Calculations on tetragonal TiMnS₈ (#89) with MACE-MPA-0 (machine-learned potential) yield a unit-cell volume (10 atoms) of 186.3 Å³. Calculations on orthorhombic HfGaAl₂ (#69) with MACE-MPA-0 (machine-learned potential) yield a unit-cell volume of 269.7 Å³, a number of atoms in the cell of 16 and a volume per atom of 16.86 Å³. With MACE-MPA-0 (machine-learned potential), we obtain for Sn4Ge3C3 (Imm2) (remark: doubtful: it relaxed to a cell whose proportions differ from the given one's by over 8%) a unit-cell volume (Z = 2) of 396.5 Å³. With DFT (PBEsol), we obtain for tetragonal ErV₂Ga₄ (#139) a unit-cell volume of 219.9 Å³ and a number of formula units Z of 2. With r²SCAN+SOC, we obtain for orthorhombic La₃As₂S (#71) a unit-cell volume of 340.4 Å³ and a number of atoms in the cell of 12. Calculations on tetragonal ordered W₀.₇₅Mo₀.₂₅O₃ (#75) with DFT (r2SCAN) yield a unit-cell volume of 216.7 Å³, a number of atoms in the cell of 16 and a volume per atom of 13.54 Å³. With DFT (r2SCAN), we obtain for cubic ScIrPtZn (#216) a unit-cell volume of 244.6 Å³ and a number of formula units Z of 4. With hybrid DFT (HSE06), we obtain for orthorhombic CsRbNa₂SeS (#38) a unit-cell volume of 1487 Å³ and a number of formula units Z of 8. With MACE-MPA-0 (machine-learned potential), we obtain for tetragonal Cs₄GaI₅ (#79) a unit-cell volume (Z = 2) of 1123 Å³. With DFT (r2SCAN), we obtain for monoclinic Mg₅B₂ (#15) a unit-cell volume (Z = 4) of 454.2 Å³. With rVV10, we obtain for trigonal Ta₂Mo₂S₇Se (#156) a unit-cell volume of 233.5 Å³ and a number of formula units Z of 1. Calculations on B2 rhodium aluminide with DFT (PBE) yield a unit-cell volume of 27.04 Å³ and a number of formula units Z of 1. With PET-OMat-S (machine-learned potential), we obtain for hexagonal Co₃Cu (#187) a unit-cell volume (Z = 1) of 44.29 Å³ and a volume per atom of 11.07 Å³. With DFT (PBEsol), we obtain for cubic Fe₁₅Co (#221) a unit-cell volume (Z = 1) of 175.1 Å³. Calculations on Mg2AgZn (Fm-3m) with DFT (PBE) yield a unit-cell volume (16 atoms) of 292.6 Å³ and a volume per atom of 18.29 Å³. With PET-OMat-S (machine-learned potential), we obtain for IrNi2Cu2Al5 (Cm) a unit-cell volume (20 atoms) of 276.8 Å³. With DFT (PBEsol), we obtain for rhombohedral YInGa₂O₆ (#146) a unit-cell volume (hexagonal axes) of 347.1 Å³ and a number of formula units Z of 3. Calculations on orthorhombic Ti₃HfC₂N₂ (#65) with DFT (r2SCAN) yield a unit-cell volume of 166.5 Å³ and a number of formula units Z of 2. Calculations on rhombohedral Y₂GeI₂ (#166) with optB86b-vdW yield a unit-cell volume (hexagonal axes) of 479.8 Å³ and a number of formula units Z of 3. With DFT (r2SCAN), we obtain for monoclinic ZnGa₂O₂ (#14) a unit-cell volume (Z = 16) of 1154 Å³. Calculations on tetragonal Ti₃Ge₂ (#127) with DFT (r2SCAN) yield a unit-cell volume (10 atoms) of 159.9 Å³ and a volume per atom of 15.99 Å³. Calculations on InSb2S4I (C2/m) with r²SCAN+rVV10 yield a unit-cell volume (16 atoms) of 407.5 Å³. Calculations on hexagonal Y₅GaN₆ (#187) with DFT (r2SCAN) yield a unit-cell volume (Z = 1) of 195.8 Å³ and a volume per atom of 16.31 Å³. Calculations on anatase IrO2 (I41/amd) with MACE-MPA-0 (machine-learned potential) yield a unit-cell volume of 154.3 Å³ and a number of atoms in the cell of 12.